Computed values

CaCo2O4 (P2/m) was studied in r2SCAN+rVV10, where its magnetic moment per formula unit equals 0.00 μB.
Within DFT-r2SCAN, HfZrN2 (R-3m) is found to have a magnetic moment per formula unit of 0.00 μB.
LiInF4 (Pbcn) was studied in DFT-r2SCAN, where its net moment equals 0.00 μB/formula unit.
MnFeCo3Ni3 (Cmmm) was studied in DFT-HSE06 (remark: another spin order may be lower), where its total magnetic moment per formula unit equals 14.86 μB.
Within DFT-r2SCAN, Ni7Cu3 (C2/m) is found to have a total magnetic moment per formula unit of 4.05 μB.
Within r2SCAN+rVV10, GeIr2O7 (Pnna) is found to have a net moment per formula unit of 0.00 μB.
Within PBE+U, Mn2SbPO6 (Cmcm) is found to have a total magnetic moment per formula unit of 0.00 μB.
Within DFT-r2SCAN, La2HgO2S2 (P4_2/nmc) is found to have a net magnetic moment per formula unit of 0.00 μB.